Calculated properties

| Formula | Space group | Method | Result |
|---|---|---|---|
| HfSeH2 | R3m, #160 | PBEsol | lowest optical phonon frequency at Γ (imaginary shown as negative) 171.2 cm^-1; linear CTE α_avg (300 K) 6.882 10⁻⁶/K; α_⊥c(300 K) 6.538 10⁻⁶/K; c-axis coefficient of thermal expansion (CTE) at 300 K 7.571 10⁻⁶/K; macroscopic Grüneisen parameter at 300 K 1.179; C_p at 300 K 57.64 J/(mol K) |
| Sc2Ti3Ge4 | P2_1/c, #14 | r2SCAN | energy above the hull (EAH) 0.0 meV/atom; E_coh 5.04 eV atom⁻¹; total DOS at the Fermi energy 0.64 per eV per atom; bare Sommerfeld coefficient 13.50 mJ/(mol K²); density 5.59 g cm⁻³ |
| Sc2InB2 | Cmmm, #65 | r2SCAN | energy above the hull (EAH) 98 meV/atom; E_coh 5.23 eV atom⁻¹; total DOS at the Fermi energy 0.36 per eV per atom; bare Sommerfeld coefficient 4.20 mJ/(mol K²); density 5.13 g cm⁻³ |
| La2NiTiO6 | P-1, #2 | a learned potential, harmonic, on a structure that the potential relaxed and DFT didn't | ω_upper/ω_lower of the lowest phonon gap (MLIP, 1 if none) 1; MLIP zero-point energy E_ZPE 60.7 meV/atom; vibrational entropy at 298 K by a learned potential 209 J/(mol K) |
| Fe3Al13 | R3c, #161 | r2SCAN | energy above the hull (EAH) 15 meV/atom; E_coh 3.95 eV atom⁻¹; total DOS at the Fermi energy 0.42 per eV per atom; bare Sommerfeld coefficient 15.8 mJ/(mol K²); density 3.77 g cm⁻³ |
| LaCrAl5 | P4/mmm | r2SCAN | energy above the hull (EAH) 193 meV/atom; E_coh 3.80 eV atom⁻¹; total DOS at the Fermi energy 0.41 per eV per atom; bare Sommerfeld coefficient 6.79 mJ/(mol K²); density 3.82 g cm⁻³ |
| Cu3PdO6 | P2/m | r2SCAN | energy above the hull (EAH) 53 meV/atom; E_coh 3.84 eV atom⁻¹; total DOS at the Fermi energy 0.24 per eV per atom; bare Sommerfeld coefficient 5.6 mJ/(mol K²); density 6.48 g cm⁻³ |
| ZnIn2Se2S2 | C2, #5 | r2SCAN+rVV10 | C_v(50 K) 58.1 J/(mol K); C_v(100 K) 108.5 J/(mol K); C_v(200 K) 150.5 J/(mol K); C_v(298 K) 162.4 J/(mol K); C_v(600 K) 171.5 J/(mol K); C_v(1000 K) 173.6 J/(mol K) |